Calculated properties

We ran r2SCAN on tetragonal PtNi3Y2Si4 in No. 115 and found that its calculated band gap is 0.00 eV.
When tetragonal Cd2SSe in No. 141 (+1.5% equibiaxial strain in (001)) is calculated with HSE06, the calculated smallest direct gap is 1.342 eV, the energy relative to the unstrained cell is 3.695 meV/atom and the mean in-plane stress, positive in tension is 1.757 GPa.
We ran r2SCAN+rVV10 on monoclinic C10H11NO8Zn in No. 4 and found that its formation energy is -0.67 eV/atom.
When orthorhombic In4Te3 in No. 58 is calculated with HSE06 + SOC, the undoped conductivity over relaxation time (300 K) is 0.00022 ×10¹⁸ per Ω m s, the undoped conductivity over relaxation time (600 K) is 0.038 ×10¹⁸ per Ω m s and the undoped conductivity over relaxation time (900 K) is 0.30 ×10¹⁸ per Ω m s.
We ran HSE06 on NaHg2O2I in P6222 and found that its calculated band gap is 2.55 eV.
When an Al dopant on a Ge site in monoclinic Rb2GeS3 in No. 12 is calculated with r2SCAN+rVV10 with HSE06 band edges, the zero phonon line (electron capture at charge 0) is 2.41 eV, the relaxation energy (electron capture at charge 0) is 0.77 eV, the mean phonon energy (electron capture at charge 0) is 29 meV, the lower bound on the Huang Rhys factor (electron capture at charge 0) is 26.9, the classical barrier to nonradiative capture (electron capture at charge 0) is 0.87 eV and the emission peak if radiative (electron capture at charge 0) is 1.64 eV.
We ran r2SCAN + SOC on holes in trigonal Mo3WSe4S4 in No. 156 (remark: The undoped crystal's own electrons and holes change the coefficient by 10 μV/K or more up to 10¹⁸ per cm³ at 600 K and up to 10¹⁹ at 900 K, and the second set's often at heavier doping and lower temperature too. Those values hang on the gap, and on giving electrons and holes the same relaxation time. r2SCAN usually makes a gap too narrow. HSE06 gives these bands a gap of 0.90 eV) and found that its Seebeck coefficient at 900 K (doping 1e+18 per cm³) is 17 μV/K, its Seebeck coefficient at 900 K (doping 1e+19 per cm³) is 364 μV/K, its Seebeck coefficient at 900 K (doping 1e+20 per cm³) is 269 μV/K and its Seebeck coefficient at 900 K (doping 1e+21 per cm³) is 122 μV/K.
We ran vdW-DF3-opt2 on PbMgO2 in Pnma (at 8 GPa) and found that its volume is 13.1 Å³/atom.
When tetragonal Ti2ON in No. 123 is calculated with r2SCAN, the electrons per atom (filled shells, Ti 3d) is 2.6, the band centre from the Fermi level (filled shells, Ti 3d) is -3.64 eV, the electrons per atom (filled shells, O 2p) is 5.0, the band centre from the Fermi level (filled shells, O 2p) is -8.02 eV, the electrons per atom (filled shells, N 2p) is 4.2 and the band centre from the Fermi level (filled shells, N 2p) is -5.67 eV.
When triclinic V2Cu3Bi4O14 in No. 2 is calculated with r2SCAN+U, the energy above hull is 0.0 meV/atom, the density is 7.25 g/cm³ and the formation energy with spin-orbit coupling is -1.509 eV/atom.
We ran r2SCAN shifted to the HSE06 gap on monoclinic PaLa3Sr2N6 in No. 12 and found that its refractive index at long wavelengths is 2.64, its electronic permittivity is 6.96, its refractive index at 589 nm is 3.09, its birefringence at long wavelengths is 0.083, its birefringence at 589 nm is 0.354 and its onset of direct absorption at 1 per μm is 1.86 eV.
We ran r2SCAN+rVV10 on amorphous Si-N (20 at.% N, balance Si, density 2.373 g/cm³) (remark: a learned potential made the glass) and found that its Young's modulus is 128.988 GPa, its mean bond length is 2.182 Å, its formation energy is -0.114 eV/atom and its pressure is -2.372 GPa.
When Ca2InSi in Amm2 is calculated with r2SCAN, the nearest neighbours (In–Si) is 2.70 Å and the nearest neighbours (Ca–Si) is 3.17 Å.
We ran r2SCAN with HSE06 band edges on a H interstitial in orthorhombic GaLaOS2 in No. 57 and found that its transition level above valence band (+1/-1) is 1.97 eV and its transition level below conduction band (+1/-1) is 1.07 eV.
When SrCaZn2 in Amm2 is calculated with r2SCAN, the interband ε2 (3 eV) is 3.3 and the interband ε2 (5 eV) is 3.4.
When Ba4Li3AgAs4 in Imm2 is calculated with PBEsol (remark: doubtful), the mean electronic relative permittivity is 10.54 and the long-wavelength refractive index (mean over directions) is 3.246.
When monoclinic Pt4La3Ge2 in No. 12 is calculated with r2SCAN, the mean Bader basin volume (La) is 21.2 Å³, the mean Bader basin volume (Pt) is 25.8 Å³ and the mean Bader basin volume (Ge) is 19.7 Å³.
When ZnFeGaO4 in Imma is calculated with r2SCAN+U, the gap slope with pressure is -7.8 meV/GPa, the calculated gap slope with log volume is 1.49 eV, the calculated least direct gap slope with log volume is 1.47 eV, the log moment slope with log volume is 0.02 and the hydrostatic bulk modulus is 190 GPa.
We ran r2SCAN on tetragonal Al3Pd2Ir in No. 123 and found that its colour CIELAB (L*) is 73, its colour CIELAB (a*) is 4, its colour CIELAB (b*) is 16 and its colour CIELAB (C*) is 17.
We ran r2SCAN on orthorhombic Al4MgSr in No. 65 and found that its volume is 22.4 Å³/atom.
When tetragonal Y5SbTe4 in No. 139 is calculated with r2SCAN+rVV10, the magnetic moment is 0.00 μB/atom.
When tetragonal ZnPt3Ag2 in No. 123 is calculated with HSE06, the lowest optical phonon at the zone centre (negative if imaginary) is 50.36 cm⁻¹.
When Li2PbMgO4 in I-4m2 is calculated with r2SCAN, the calculated band gap is 1.81 eV.
We ran r2SCAN on a Si dopant on a Ga site in orthorhombic Sn3GaLa4 in No. 25 (on 1 of 4 sublattice sites) and found that its density of states within about 0.4 eV of the Fermi level is 0.760 states/eV per atom.
We ran an optimally tuned hybrid (PBE-based) on Cu2In2Te3S in C2 and found that its tuned share of exact exchange at short range is 29.3 % and its spread of the Wannier function that it's tuned on is 3.27 Å².
We ran PET-OMat-S (machine-learned potential) on tetragonal RuMn4Nb5 in No. 123 (+1% equibiaxial strain in (001)) and found that its energy relative to the unstrained cell is 3.329 meV/atom and its mean in-plane stress, positive in tension is 3.580 GPa.
When Hf3CPN in P-3m1 is calculated with r2SCAN, the states at Fermi level with spin-orbit coupling is 0.24 per eV per atom and the cohesive energy with spin-orbit coupling is 7.05 eV/atom.
We ran r2SCAN with HSE06 band edges on an O-site vacancy in orthorhombic MgCa3O4 in No. 65 (Wyckoff site 4h, x = 0.26, y = 0, z = 0.5, growth conditions giving the lowest defect formation energy) (remark: further charges may be stable) and found that its formation energy with Fermi level in mid gap is 0.00 eV.
When HfFe6Ga6 in Immm is calculated with r2SCAN, the mean Bader basin volume (Hf) is 14.6 Å³, the mean Bader basin volume (Fe) is 12.3 Å³ and the mean Bader basin volume (Ga) is 15.2 Å³.
When orthorhombic CrO3 in No. 40 is calculated with the Bethe-Salpeter equation for an X-ray absorption spectrum (on r2SCAN's bands) (remark: at one of O's 3 sites), the cross-section at the first peak of the O K edge by the Bethe-Salpeter equation is 2.13 Mb.
When R-3m Bi2Te2Se(0001) on I41/amd GdVO4(100) is calculated with r2SCAN+rVV10, the work of separation is 0.32 J/m², the shortest distance across is 3.12 Å and the interface dipole is -0.17 eV.
When spinel CdY2S4 (absolute temperature 600 K) is calculated with r2SCAN+rVV10, the lattice thermal conductivity is 2.7 W/(m K), the isotopically pure lattice thermal conductivity is 2.7 W/(m K), the lattice thermal conductivity in 100 nm grains is 1.6 W/(m K), the lattice thermal diffusivity is 1.7 mm²/s, the isochoric heat capacity is 1.61 MJ/(m³ K) and the heat capacity weighted anharmonic linewidth percent of frequency is 3.4.